| compound | symmetry | case | theory | remark | result |
|---|---|---|---|---|---|
| cubic AgCo₅S₈ | F-43m | at 600 kelvin | DFT-r2SCAN | - | Λ_median of heat-carrying phonons 73 nm; κ-weighted median phonon speed 2.9 km s⁻¹; κ-weighted median phonon relaxation time 23 ps |
| tetragonal Ba₂Pt₃CuSn₄ | P-4m2 | at 1 GPa | DFT-r2SCAN | - | volume 23.8 Å3/atom |
| langbeinite-type Tl₂Mg₂Mo₃O₁₂ | - | - | DFT-r2SCAN | - | energy separation ΔE to the next valence band 0.00 eV |
| orthorhombic Ba₄ZnSi₃ | Pmm2 | - | DFT-r2SCAN | - | wavelength of the reflectance dip 560 nm; R at the reflectance dip 38 % |
| hexagonal CaAg₄Al₆ | P-6m2 | - | DFT-r2SCAN | - | bulk elastic modulus 85 GPa |
| monoclinic Bi₂CuO₃(SO₄) | C2/c | - | r2SCAN+U | - | 3p orbital population per S atom (occupied states) 1.2; occupied S 3p band centre relative to the VBM -6.42 eV; 2p orbital population per O atom (occupied states) 5.0; occupied O 2p band centre relative to the VBM -2.99 eV |
| triclinic Zr₄ZnCdS | P-1 | - | MACE-MPA-0 (machine-learned potential) | - | isotropic shear modulus μ (Hill approximation) 30.24 GPa; E_Hill 81.83 GPa; Poisson's ratio (Voigt–Reuss–Hill average) 0.353; aggregate compressional wave velocity V_P 4.501 km s⁻¹; v_t (polycrystal) 2.146 km s⁻¹; Debye characteristic temperature from elastic data 261.5 K |
| LaAgOTe | P4/nmm | - | DFT-r2SCAN | - | energy above the ground-state hull 0.0 meV/atom; E_coh 5.09 eV atom⁻¹; density 7.24 g cm⁻³; SOC-corrected formation energy -2.108 eV atom⁻¹ |
| triclinic Cd₂Hg₂Te₃S | P1 | -2% [001] uniaxial strain | HSE03 | - | calculated E_g 0.54 eV |
| monoclinic Ca₃Mg₂As₂S₂ | P2₁/m | - | DFT-r2SCAN | - | density 3.04 g cm⁻³; ΔE vs. competing phases 31 meV/atom; E_coh 4.06 eV atom⁻¹ |
| monoclinic Bi₃SbS₆ | P2₁/m | free carriers (electrons) | r2SCAN+SOC | The undoped crystal's own electrons and holes change the coefficient by 10 μV/K or more up to 10¹⁸ per cm³ at 900 K, and the second set's often at heavier doping and lower temperature too. Those values hang on the gap, and on giving electrons and holes the same relaxation time. r2SCAN usually makes a gap too narrow. HSE06 gives these bands a gap of 1.19 eV | Seebeck coefficient (1e+18 cm⁻³ doping, 600 K) -543 μV/K; Seebeck coefficient (1e+19 cm⁻³ doping, 600 K) -347 μV/K; Seebeck coefficient (1e+20 cm⁻³ doping, 600 K) -160 μV/K; Seebeck coefficient (1e+21 cm⁻³ doping, 600 K) -48 μV/K |
| tetragonal SrCaW₂O₈ | I-4m2 | - | DFT-r2SCAN | - | one-dimensional rms displacement of Sr atoms at 0 K 0.040 Å; one-dimensional rms displacement of Ca atoms at 0 K 0.052 Å; one-dimensional rms displacement of W atoms at 0 K 0.032 Å; one-dimensional rms displacement of O atoms at 0 K 0.068 Å |